Simulation summary

## hexagonal chromium tin oxide CrSnO2 (space group P63/mmc), T/K = 600
r2SCAN+U results
median speed of the phonons responsible for heat conduction along the hardest heat-flow direction: 4.2 km/s
median lifetime of phonons carrying heat along the worst-conducting direction: 34 ps